Simulation summary

crystal & space group & case & theory & result \\
\hline
monoclinic Mg$_{2}$CdO$_{3}$ & Cc & - & r2SCAN meta-GGA & wavenumber of the most intense Raman band 441 cm^-1; percentage contribution of the strongest mode to the total integrated Raman intensity 14; scattering efficiency of the strongest Raman-active phonon 20 ×10⁻⁹ per cm per sr; spectrally integrated Raman efficiency (all bands) 140 ×10⁻⁹ per cm per sr; average electronic dielectric constant 3.50 \\
monoclinic Y$_{2}$ZnRhO$_{6}$ & P2$_{1}$/c & - & r2SCAN meta-GGA & E(VB) − E(VB−1) in the spin channel of the valence-band maximum 0.00 eV \\
D022 VAl3 & I4/mmm & +4.5% shear strain between [100] and [001] & DFT (PBEsol) & N(E) within ~0.2 eV of E$_{F}$ 0.252 states/eV per atom; mean Fermi speed 2.001 10⁵ m/s; ΔE vs. the undeformed cell 9.780 meV atom⁻¹; shear stress 4.843 GPa \\
monoclinic Cs$_{2}$TiBr$_{4}$Cl$_{2}$ & C2/m & - & r2SCAN+rVV10 & mean net atomic charge of Cs from Bader analysis 0.86 e; mean net atomic charge of Ti from Bader analysis 2.01 e; mean net atomic charge of Br from Bader analysis -0.61 e; mean net atomic charge of Cl from Bader analysis -0.65 e \\
tetragonal Nb$_{5}$GaSi$_{2}$ & I4/mcm & - & r2SCAN meta-GGA & resistivity–mean free path product along the worst axis 21.2 ×10⁻¹⁶ Ω m² \\
MgGeO3 & Pbca & interstitial Mg, in the growth that favours it most & r2SCAN with HSE06 band edges & formation energy ΔE$_{f}$ with the Fermi level at the center of the bandgap 1.22 eV \\
tetragonal YAuOTe & P4/nmm & - & r2SCAN meta-GGA & shortest Y–O distance 2.27 Å; smallest gold–gold separation d$_{min}$ 2.83 Å; shortest Au–Te distance 2.94 Å \\
triclinic Cu$_{2}$Ti$_{3}$O$_{7}$ & P$\bar{1}$ & - & r2SCAN+U & enthalpy of formation -2.6 eV atom⁻¹ \\